Simulation summary

Compound	Symmetry	Method	Result
AgLaBaSe₃	Cmcm, #63	r²SCAN+rVV10 and r²SCAN	Froehlich coupling parameter of the electron polaron 2.00; electron polaron stabilization energy 43 meV; m*_pol (electron) 1.1 m0; Fröhlich coupling constant α for holes 1.86; hole polaron binding energy 40 meV; m_pol (holes) 0.94 m0
Ta₂Sr₃O₈	C2/c, #15	DFT-r2SCAN	Froehlich coupling parameter of the electron polaron 4.39; electron polaron stabilization energy 298 meV; Fröhlich coupling constant α for holes 8.25; average LO phonon energy 64 meV